Hf$_4$C$_2$AsP [P-6m2, #187]; r²SCAN; field gradient Vzz (P) -0.21 ×10²¹ V/m²; field gradient's asymmetry (P) 0.00
KAs$_4$O$_6$I [P6/mmm, #191]; r²SCAN+rVV10; field gradient Vzz (K) 1.54 ×10²¹ V/m²; field gradient's asymmetry (K) 0.00; quadrupole coupling size (K) 2.24 MHz; highest NQR line (K) 1.12 MHz; field gradient Vzz (As) -24.4 ×10²¹ V/m²; field gradient's asymmetry (As) 0.00
Rb2U3NpO12 [C2/m]; r²SCAN+U; field gradient Vzz (Rb) 1.29 ×10²¹ V/m²; field gradient's asymmetry (Rb) 0.16; quadrupole coupling size (Rb) 4.18 MHz; highest NQR line (Rb) 2.10 MHz
LuPdGa [Pnma]; r²SCAN; field gradient Vzz (Lu) 4.92 ×10²¹ V/m²; field gradient's asymmetry (Lu) 0.71; quadrupole coupling size (Lu) 415 MHz; highest NQR line (Lu) 84.2 MHz; field gradient Vzz (Pd) 11.0 ×10²¹ V/m²; field gradient's asymmetry (Pd) 0.32
RbCr$_5$Te$_8$ [C2/m, #12]; r²SCAN+rVV10; field gradient Vzz (Rb) 3.33 ×10²¹ V/m²; field gradient's asymmetry (Rb) 0.73; quadrupole coupling size (Rb) 10.8 MHz; highest NQR line (Rb) 5.85 MHz
La$_2$LuSi$_2$ [P4/mbm, #127]; r²SCAN; field gradient Vzz (La) 10.6 ×10²¹ V/m²; field gradient's asymmetry (La) 0.07; quadrupole coupling size (La) 52.7 MHz; highest NQR line (La) 11.3 MHz; field gradient Vzz (Lu) 15.1 ×10²¹ V/m²; field gradient's asymmetry (Lu) 0.00
LaPdAuSi$_2$ [I-4m2, #119]; r²SCAN; field gradient Vzz (Si) -1.09 ×10²¹ V/m²; field gradient's asymmetry (Si) 0.82
FrLaMnTe$_3$ [Cmcm, #63]; r²SCAN+rVV10; field gradient Vzz (Fr) 6.72 ×10²¹ V/m²; field gradient's asymmetry (Fr) 0.52; field gradient Vzz (La) 4.09 ×10²¹ V/m²; field gradient's asymmetry (La) 0.10; quadrupole coupling size (La) 20.4 MHz; highest NQR line (La) 4.36 MHz